DFT results

PbSnTe₂ [No. 166] | rev-vdW-DF2 | net magnetization: 0.00 Bohr magnetons per atom
CuMnO₃F [No. 12] | r2SCAN+U | Cu 3d contribution to N(EF) in states per eV per Cu atom: 0.057 | Mn 3d contribution to N(EF) in states per eV per Mn atom: 0.082 | O 2p contribution to N(EF) in states per eV per O atom: 0.14 | F 2p contribution to N(EF) in states per eV per F atom: 0.021
CaSc₂Rh₃ [No. 123] | r²SCAN | average Ca Bader charge: 1.26 e | average Sc Bader charge: 1.57 e | average Rh Bader charge: -1.46 e
Na₅SrNbP₄ [No. 9] | r2SCAN shifted to the HSE06 gap | nb(589 nm): 3.21 | RI at 589 nm (vibration direction 29° from a): 3.22 | refractive index (589 nm, 29° from c): 3.42
ordered Mg₀.₂Cd₀.₈Se [No. 82] | r2SCAN+rVV10 | heat of formation: -0.87 eV per atom
Mn₄Fe₂Ga₃ [No. 164] | r²SCAN | energy above the convex hull of competing phases: 53 meV atom⁻¹ | electronic DOS g(EF): 0.56 per eV per atom
ferropseudobrookite (FeTi₂O₅) | r2SCAN+U | bulk modulus B: 185 GPa
NdCd [No. 221] | r²SCAN | heat of formation: -0.38 eV per atom
YHCl₂ [No. 194], uniaxial [11̄00] strain of +0.5% | DD-RSH-CAM | calculated E_gap: 6.60 eV
NaAg₂TcCl₈ [No. 10] | r2SCAN+rVV10 | average atomic basin volume of sodium from Bader analysis: 8.8 Å^3 | average atomic basin volume of silver from Bader analysis: 18.4 Å^3 | average atomic basin volume of technetium from Bader analysis: 12.3 Å^3 | average atomic basin volume of chlorine from Bader analysis: 27.9 Å^3
Ti₄Rh₃Cu₄ [No. 71] | r²SCAN | mean atomic volume: 13.8 Å³/atom
Cu₃Ti₄O₁₂ [No. 204] | r²SCAN | electric field gradient Vzz at Cu: -14.0 ×10²¹ V/m² | electric field gradient asymmetry η at the copper nucleus: 0.01 | unsigned quadrupole coupling constant (QCC) of Cu: 74.4 MHz | maximum copper nuclear quadrupole resonance (NQR) frequency: 37.2 MHz | electric field gradient Vzz at Ti: 0.90 ×10²¹ V/m² | electric field gradient asymmetry η at the titanium nucleus: 0.00